{"formula": "demicheleite-(I) (BiSI)", "xc": "r²SCAN+D3(BJ)", "unit-cell volume (12 atoms) [Å³]": 372.8}
{"formula": "In₂TeS₅", "sg": "P-1, #2", "xc": "HSE06+D3", "unit-cell volume [Å³]": 733.8, "number of formula units Z": 4, "volume per atom [Å³]": 22.93}